Crystal & Symmetry & Case & Theory & Remark & Result \\
\hline
Hf$_5$Sn$_4$ & P6$_3$/mcm & - & r2SCAN & - & CIELAB lightness L* 76; CIELAB a* (+ red, − green) 2; CIELAB b* 4; C*$_{ab}$ 4 \\
Na$_2$Cu$_2$ZrS$_4$ & C2/m & H interstitial, in the growth limit that most favours this defect & r2SCAN with HSE06 band edges & - & defect formation energy at the valence band maximum (q = +1) 1.00 eV; defect formation energy at the valence band maximum (q = 0) 1.72 eV; defect formation energy at the valence band maximum (q = -1) 2.62 eV \\
AgCdGaTe3 & Cm & (112) surface & r2SCAN & - & surface energy σ 0.28 J m-2 \\
TiTa2NiSi4 & Pmm2 & at 6 GPa & PBEsol & - & lattice parameter a 3.399 angstrom; cell parameter along the b axis 7.316 angstrom; c-axis length 4.428 angstrom; density 8.757 g/cm³; nearest-neighbor distance averaged over all atoms 2.470 angstrom; distance from titanium to the closest atom in its first coordination shell 2.575 angstrom \\
ZrMn$_2$ & P6$_3$/mmc & - & r2SCAN & - & maximum local magnetic moment 3.40 Bohr magnetons; spontaneous magnetization 0.00 T; absolute value of the spin polarization at E$_F$ 0.00 %; energy advantage of parallel spin alignment over the best alternative arrangement -150 meV per magnetic atom \\
La$_3$AgFe$_4$O$_{12}$ & Pm & - & r2SCAN+U & - & Fermi-level DOS projected onto Ag 4d orbitals (per eV per Ag atom) 0.067; Fermi-level DOS projected onto La 5d orbitals (per eV per La atom) 0.014; Fermi-level DOS projected onto La 4f orbitals (per eV per La atom) 0.010; Fermi-level DOS projected onto Fe 3d orbitals (per eV per Fe atom) 0.49; Fermi-level DOS projected onto O 2p orbitals (per eV per O atom) 0.39 \\
3C-silicon carbide & F-43m & Cu interstitial & DD-RSH-CAM & - & (+/0) charge transition level below the CBM 0.04 eV \\
BiOI/WS$_2$ heterobilayer & - & - & r2SCAN+rVV10 & - & binding energy per unit area 14.20 meV/Å^2; van der Waals gap 3.614 angstrom; interface dipole potential step -0.049 eV \\
CuInSiS$_4$ & I-4 & (1 0 0) face & r2SCAN & may be polar & surface energy σ 0.84 J m-2 \\
CaAgAs (10-10)/Li$_3$P (0001) interface & - & - & r2SCAN+rVV10 & - & ideal work of separation 1.36 J m-2; shortest interfacial contact distance 2.47 angstrom; interfacial dipole energy 1.25 eV \\
RbCeNiF$_6$ & P-31c & - & r2SCAN+U & - & average Bader charge of Rb 0.93 e; average Bader charge of Ce 2.32 e; average Bader charge of Ni 1.48 e; average Bader charge of F -0.79 e \\
Ba$_2$Au$_3$InSn$_4$ & P-4m2 & - & r2SCAN & - & optical absorption per unit volume of a small spherical particle in water between 400 and 700 nm 16 μm²/μm³; optical absorption per unit volume of a small spherical particle in water between 700 and 1350 nm 6.9 μm²/μm³ \\